{"compound": "ZrSnO3", "space_group": "R-3", "method": "MS2", "magnetic moment per formula unit [μB]": 0.00}
{"compound": "WReB", "space_group": "No. 69", "method": "r2SCAN", "net magnetic moment per formula unit [μB]": 0.00}
{"compound": "MgAlCH", "space_group": "No. 166", "method": "HSE06", "magnetic moment per formula unit [μB]": 0.00}
{"compound": "TlYS2", "space_group": "P63/mmc", "method": "r2SCAN", "magnetic moment [μB/formula unit]": 0.00}
{"compound": "Zn14AuHf13O42", "space_group": "P1", "method": "HSE06", "remark": "the magnetic order is undecided", "total spin moment [μB/formula unit]": 1.00}
{"compound": "Ag2IrGa", "space_group": "No. 139", "method": "r2SCAN", "magnetic moment [μB/formula unit]": 0.00}
{"compound": "Sc3Hf2N4", "space_group": "No. 12", "method": "r2SCAN", "net moment [μB per formula unit]": 0.00}
{"compound": "KNaMnF5", "space_group": "C2/m", "method": "r2SCAN", "remark": "another spin order may be lower", "total spin moment [μB/formula unit]": 4.0}
{"compound": "Li2Mg9HfW4O24", "space_group": "No. 146", "method": "r²SCAN+U", "net moment per formula unit [μB]": 0.00}
{"compound": "FeCoPdNi", "space_group": "Pmmm", "method": "revPBE", "remark": "another spin order may be lower", "magnetic moment [μB/formula unit]": 5.56}
{"compound": "CaNi3B2", "space_group": "No. 191", "method": "r2SCAN", "total spin moment [μB per formula unit]": 0.00}
{"compound": "SrNiSn", "space_group": "No. 14", "method": "r2SCAN", "total magnetic moment per formula unit [μB]": 0.00}